First-principles data

## UFe2Si2 [I4/mmm], (100) surface, thickness t = 3.9 Å
LDA results
WF: 4.56 eV

## BaCr2As2 [I4/mmm], (001) surface, terminated by a half layer of Ba, with As beneath
r2SCAN results
WF: 1.40 eV

## purple plague (AuAl2) [Fm-3m], (311) surface, thickness t = 5.4 Å
r2SCAN results
WF: 4.50 eV

## BaZr4S8 [R-3m], (0001) surface
r2SCAN results
WF: 2.17 eV

## Ti3Ru [Immm], (112) surface
r2SCAN results
WF: 4.38 eV

## CoGe2 (cobalt digermanide) [Cmce], (110) surface, Ge-terminated, with Co beneath
r2SCAN results
WF: 4.64 eV

## VWRu [P4/nmm], (100) surface, thickness t = 4.5 Å
optB88-vdW results
WF: 3.82 eV

## Pd5B2 [C2/c], (110) surface, PdB-terminated, with Pd beneath
r2SCAN results
WF: 4.69 eV

## TiTaSi [Fddd], (101) surface
r2SCAN results
WF: 4.40 eV

## YNbN2 [P63/mmc], (10-12) surface
r2SCAN results
WF: 3.47 eV

## Ti2P [Pnma], (001) surface
r2SCAN results
WF: 3.94 eV

## CaInN [P4/nmm], (110) surface, 10.2 Å film
optB88-vdW results
WF: 3.71 eV

## Ba2Pt3O8 [C2/m], (111) surface, O-terminated, with PtO beneath
r2SCAN results
WF: 4.63 eV

## Nb3GaSi5 [P3121], (20-21) surface
r2SCAN results
WF: 4.38 eV

## Sr2CaMg [P4mm], (101) surface, terminated by a half layer of Ca, with Mg beneath
r2SCAN results
WF: 2.92 eV

## Zr2Cu [I4/mmm], (101) surface, terminated by a half layer of Cu, with Zr beneath
r2SCAN results
WF: 3.72 eV